DFT results

barium copper oxide Ba₂Cu₂O₅ in Pbam / r2SCAN meta-GGA / energy above hull 85 meV/atom / cohesive energy 4.58 eV/atom / states at Fermi level 0.26 per eV per atom / unenhanced Sommerfeld coefficient 5.49 mJ/(mol K²) / density 6.39 g/cm³
Sc-Fe-Pd compound Sc₂FePd in P4/mmm / r2SCAN meta-GGA / energy above hull 100 meV/atom / cohesive energy 4.64 eV/atom / states at Fermi level 0.90 per eV per atom / unenhanced Sommerfeld coefficient 8.48 mJ/(mol K²) / density 6.13 g/cm³
Ba2Zn3Al in Cm / r2SCAN meta-GGA / energy above hull 30 meV/atom / cohesive energy 2.24 eV/atom / states at Fermi level 0.69 per eV per atom / unenhanced Sommerfeld coefficient 9.78 mJ/(mol K²) / density 5.01 g/cm³
Ba-Sc-Ag-Bi compound Ba₂ScAg₃Bi₄ in P-4m2 / r2SCAN+rVV10 / energy above hull 85 meV/atom / cohesive energy 3.41 eV/atom / states at Fermi level 0.42 per eV per atom / unenhanced Sommerfeld coefficient 9.9 mJ/(mol K²) / density 8.29 g/cm³ / formation energy with spin-orbit coupling -0.548 eV/atom
Sr2Ir2Zn3Ga in Cm / r2SCAN meta-GGA / energy above hull 44 meV/atom / cohesive energy 3.56 eV/atom / states at Fermi level 0.49 per eV per atom / unenhanced Sommerfeld coefficient 9.28 mJ/(mol K²) / density 8.06 g/cm³ / formation energy with spin-orbit coupling -0.406 eV/atom
BaAgGa11 in C2/m / r2SCAN meta-GGA / energy above hull 128 meV/atom / cohesive energy 2.85 eV/atom / states at Fermi level 0.34 per eV per atom / unenhanced Sommerfeld coefficient 10.3 mJ/(mol K²) / density 6.51 g/cm³
HfTi2TaN4 in P2/m / r2SCAN meta-GGA / energy above hull 101 meV/atom / cohesive energy 7.04 eV/atom / states at Fermi level 0.41 per eV per atom / unenhanced Sommerfeld coefficient 7.68 mJ/(mol K²) / density 10.27 g/cm³ / formation energy with spin-orbit coupling -1.686 eV/atom
silver manganese chromium selenide Ag₃MnCr₂Se₆ in C2/m / r2SCAN meta-GGA / energy above hull 45 meV/atom / cohesive energy 3.37 eV/atom / states at Fermi level 0.26 per eV per atom / unenhanced Sommerfeld coefficient 7.3 mJ/(mol K²) / density 6.63 g/cm³